Within r2SCAN+rVV10, GeNiTi in Pnma, #62 ((001) plane strained biaxially by -0.75%) is found to have a volume per atom of 13.5 Å3/atom.
Mg4Zn2Ga5 in P2/m was studied in r²SCAN, where its mean Bader basin volume V_Bader of Mg equals 6.4 Å³, its mean Bader basin volume V_Bader of Zn equals 22.0 Å³ and its mean Bader basin volume V_Bader of Ga equals 25.1 Å³.
In experiments on NaSbF4 (P21/c), the density is 3.85 g/cm³ (calculated from measured unit cell, X-ray cell). Within r2SCAN+rVV10, NaSbF4 in P21/c is found to have a ρ of 4.17 g/cm3, a decomposition energy ΔE_d (compound minus competing phases) of 0 meV/atom and a cohesive energy (E_coh) of 3.96 eV per atom.
CaMg15 in P-6m2 was studied in r²SCAN, where its CIELAB lightness L* equals 96, its colour parameter a* equals 0.00, its CIE 1976 b* coordinate equals 1 and its CIE 1976 a,b chroma equals 1.
Within HISS, the (100) surface of La2Rh2Pd in P4/mbm (11.0 Å film) is found to have a work function Φ of 2.79 eV.
Within r²SCAN, Ge4Ir2La3Pd2 in Immm, #71 is found to have an absorption cross section per unit volume of a small sphere in water from 400 to 700 nm of 15 μm²/μm³ and an absorption cross section per unit volume of a small sphere in water from 700 to 1350 nm of 6.2 μm²/μm³.
The titanium-calcium pair (Ti_{Al}–Ca_{Al}) in alpha-alumina in R-3c, #167 was studied in r²SCAN, where its lowest energy found relative to the nearest-neighbour configuration for defects 3.85 Å apart in charge state 0 equals 0.34 eV.
Within the study of adsorption in HSE06 (starting from r2SCAN's structures), the (010) surface of bismuth oxysulfide (Bi2O2S) in Pnnm, #58 (remark: at this coverage) is found to have a hydrogen adsorption energy calculated with the HSE06 hybrid functional of 0.83 eV.